Simulation summary

| compound | symmetry | functional | result |
|---|---|---|---|
| MnAl2Si | P63/mmc | r2SCAN | 3d-projected local density of states at the Fermi level per eV per manganese atom 0.73; 3p-projected local density of states at the Fermi level per eV per aluminum atom 0.11; 3p-projected local density of states at the Fermi level per eV per silicon atom 0.14 |
| Sc8Ag | #139 | r2SCAN | 3d-projected local density of states at the Fermi level per eV per scandium atom 0.91; 4d-projected local density of states at the Fermi level per eV per silver atom 0.044 |
| Sc4Cu3Au | Pmmm | r2SCAN | 3d-projected local density of states at the Fermi level per eV per scandium atom 0.80; 3d-projected local density of states at the Fermi level per eV per copper atom 0.11; 5d-projected local density of states at the Fermi level per eV per gold atom 0.078 |
| V2CoB2 | #127 | r2SCAN | 3d-projected local density of states at the Fermi level per eV per vanadium atom 0.68; 3d-projected local density of states at the Fermi level per eV per cobalt atom 0.27; 2p-projected local density of states at the Fermi level per eV per boron atom 0.065 |
| V9Ir | #12 | r2SCAN | 3d-projected local density of states at the Fermi level per eV per vanadium atom 1.10; 5d-projected local density of states at the Fermi level per eV per iridium atom 0.21 |
| Sr2PtRuO6 | #12 | r2SCAN | 4d-projected local density of states at the Fermi level per eV per strontium atom 0.009; 5d-projected local density of states at the Fermi level per eV per platinum atom 0.19; 4d-projected local density of states at the Fermi level per eV per ruthenium atom 0.19; 2p-projected local density of states at the Fermi level per eV per oxygen atom 0.069 |
| CsCl-type YSb | Pm-3m | r2SCAN+rVV10 | 4d-projected local density of states at the Fermi level per eV per yttrium atom 0.61; 5s-projected local density of states at the Fermi level per eV per antimony atom 0.013; 5p-projected local density of states at the Fermi level per eV per antimony atom 0.34 |
| WNi5Rh2 | #12 | r2SCAN | 5d-projected local density of states at the Fermi level per eV per tungsten atom 0.43; 3d-projected local density of states at the Fermi level per eV per nickel atom 0.98; 4d-projected local density of states at the Fermi level per eV per rhodium atom 0.83 |
| CsCr(PO4)2 | C2/m | r2SCAN+U | 3d-projected local density of states at the Fermi level per eV per chromium atom 0.38; 3p-projected local density of states at the Fermi level per eV per phosphorus atom 0.006; 2p-projected local density of states at the Fermi level per eV per oxygen atom 0.24 |
| Mg2CrH6 | #225 | r2SCAN | 3d-projected local density of states at the Fermi level per eV per chromium atom 1.23; 1s-projected local density of states at the Fermi level per eV per hydrogen atom 0.018 |
| EuPt2 | #227 | r2SCAN | 5d-projected local density of states at the Fermi level per eV per europium atom 0.36; 4f-projected local density of states at the Fermi level per eV per europium atom 0.97; 5d-projected local density of states at the Fermi level per eV per platinum atom 0.60 |
| Ru2InP | #59 | r2SCAN | 4d-projected local density of states at the Fermi level per eV per ruthenium atom 0.74; 5s-projected local density of states at the Fermi level per eV per indium atom 0.031; 5p-projected local density of states at the Fermi level per eV per indium atom 0.18; 3p-projected local density of states at the Fermi level per eV per phosphorus atom 0.082 |
| Rb3PaPu2S6 | #12 | r2SCAN+rVV10 | 6d-projected local density of states at the Fermi level per eV per protactinium atom 0.32; 5f-projected local density of states at the Fermi level per eV per protactinium atom 0.73; 6d-projected local density of states at the Fermi level per eV per plutonium atom 0.19; 5f-projected local density of states at the Fermi level per eV per plutonium atom 3.01; 3p-projected local density of states at the Fermi level per eV per sulfur atom 0.025 |
| LaAu8Al2 | P-1 | r2SCAN | 5d-projected local density of states at the Fermi level per eV per lanthanum atom 0.58; 4f-projected local density of states at the Fermi level per eV per lanthanum atom 0.090; 5d-projected local density of states at the Fermi level per eV per gold atom 0.074; 3p-projected local density of states at the Fermi level per eV per aluminum atom 0.33 |
| VPd9Sb2 | #123 | r2SCAN | 3d-projected local density of states at the Fermi level per eV per vanadium atom 1.83; 4d-projected local density of states at the Fermi level per eV per palladium atom 0.40; 5s-projected local density of states at the Fermi level per eV per antimony atom 0.036; 5p-projected local density of states at the Fermi level per eV per antimony atom 0.76 |
| BaPt2ZnSn | #119 | r2SCAN | 5d-projected local density of states at the Fermi level per eV per barium atom 0.46; 5d-projected local density of states at the Fermi level per eV per platinum atom 0.33; 3d-projected local density of states at the Fermi level per eV per zinc atom 0.006; 5s-projected local density of states at the Fermi level per eV per tin atom 0.067; 5p-projected local density of states at the Fermi level per eV per tin atom 0.73 |